Zn2Cu2Ca3Si4 [Immm, No. 71]; r2SCAN meta-GGA; states at the Fermi level per eV per atom of its element (Ca 3d): 0.27; states at the Fermi level per eV per atom of its element (Cu 3d): 0.10; states at the Fermi level per eV per atom of its element (Zn 3d): 0.015; states at the Fermi level per eV per atom of its element (Si 3p): 0.43
PdNi3Ti2HfAs4 [Pm, No. 6]; r2SCAN meta-GGA; states at the Fermi level per eV per atom of its element (Hf 5d): 0.20; states at the Fermi level per eV per atom of its element (Ti 3d): 0.38; states at the Fermi level per eV per atom of its element (Ni 3d): 0.16; states at the Fermi level per eV per atom of its element (Pd 4d): 0.079; states at the Fermi level per eV per atom of its element (As 4s): 0.005; states at the Fermi level per eV per atom of its element (As 4p): 0.067